We ran r²SCAN+rVV10 on ZrNBr on GaSe and found that its binding energy per unit area is 12.6 meV/Å², its interlayer separation is 3.58 Å and its interfacial dipole step ΔV is -0.0263 eV.
We ran r²SCAN+rVV10 on a bilayer with PtSeS on top of HfSeS and found that its binding energy per unit area is 14.3 meV/Å², its interlayer separation is 3.29 Å and its interfacial dipole step ΔV is 0.0371 eV.
When a bilayer with HfS<sub>2</sub> on top of HfSe<sub>2</sub> is calculated with r²SCAN+rVV10, the binding energy per unit area is 13.8 meV/Å², the interlayer separation is 3.37 Å and the interfacial dipole step ΔV is 0.00699 eV.
When a bilayer with arsenene on top of MoS<sub>2</sub> is calculated with r²SCAN+rVV10, the binding energy per unit area is 14.4 meV/Å², the interlayer separation is 3.53 Å and the interfacial dipole step ΔV is -0.0503 eV.
When a bilayer with PtSeTe on top of PtSeS is calculated with r²SCAN+rVV10, the binding energy per unit area is 15.71 meV/Å², the interlayer separation is 3.475 Å and the interfacial dipole step ΔV is -0.407 eV.
When a bilayer with CdBr<sub>2</sub> on top of SnSe<sub>2</sub> is calculated with r²SCAN+rVV10, the binding energy per unit area is 10.4 meV/Å², the interlayer separation is 3.58 Å and the interfacial dipole step ΔV is -0.0468 eV.
When a bilayer with ZrNI on top of MoSi<sub>2</sub>N<sub>4</sub> is calculated with r²SCAN+rVV10, the binding energy per unit area is 17.64 meV/Å², the interlayer separation is 3.484 Å and the interfacial dipole step ΔV is 0.077 eV.
We ran r²SCAN+rVV10 on a bilayer with Bi<sub>2</sub>Te<sub>2</sub>Se on top of PbI<sub>2</sub> and found that its binding energy per unit area is 10.3 meV/Å², its interlayer separation is 3.73 Å and its interfacial dipole step ΔV is 0.0568 eV.
When a bilayer with BiClTe on top of HfS<sub>3</sub> is calculated with r²SCAN+rVV10, the binding energy per unit area is 13.85 meV/Å² and the interlayer separation is 3.558 Å.
We ran r²SCAN+rVV10 on a bilayer with GaSe on top of GaS and found that its binding energy per unit area is 12.26 meV/Å², its interlayer separation is 3.538 Å and its interfacial dipole step ΔV is 0.023 eV.